Task: estimate the DFT (r2SCAN) result for Hf3IrPd2Al3 (space group P-62m).
Answer: Pd NQCC (absolute value) 195 MHz, maximum palladium nuclear quadrupole resonance (NQR) frequency 58.4 MHz, EFG tensor eigenvalue Vzz for Al 0.07 ×10²¹ V/m² and Al-site field-gradient asymmetry parameter 0.70

Q: What does DFT (r2SCAN) give for Na3ReO4(OH)2 (space group P2_1/m)?
A: The H NQCC (absolute value) is 0.273 MHz and the maximum hydrogen nuclear quadrupole resonance (NQR) frequency is 0.206 MHz.

Task: estimate the r2SCAN+U result for RbMgPuBr6 (space group P-31c).
Answer: Mg NQCC (absolute value) 0.512 MHz, maximum magnesium nuclear quadrupole resonance (NQR) frequency 0.148 MHz, EFG tensor eigenvalue Vzz for Br -10.7 ×10²¹ V/m², Br-site field-gradient asymmetry parameter 0.28, Br NQCC (absolute value) 79.7 MHz and maximum bromine nuclear quadrupole resonance (NQR) frequency 40.4 MHz

Q: What does r2SCAN+rVV10 give for K8HI4Cl3 (space group R-3m)?
A: The Cl NQCC (absolute value) is 2.69 MHz and the maximum chlorine nuclear quadrupole resonance (NQR) frequency is 1.36 MHz.